First-principles data

crystal	symmetry	system	functional	mean electron mass [electron masses]
Ba2YScTe5	Cmc2_1	-	r²SCAN+rVV10	0.47
Li2ZnBr2I2	P1	+2% uniaxial strain along [010]	hybrid DFT (HSE06)	0.39
Rb2K3AuP2	P6_3/mmc	-	r²SCAN+rVV10	0.33
Cd3HgSe3S	Amm2	-	MS2	0.05
AgInP2O7	P21/c	-	DFT (r2SCAN)	0.47
selenium disulphide	P1	-	r²SCAN+rVV10	1.30
CaTi2O4	Pmmn	-	r²SCAN+U	3.20
Zn3HgS3Se	Pm	-	r²SCAN+D4	0.14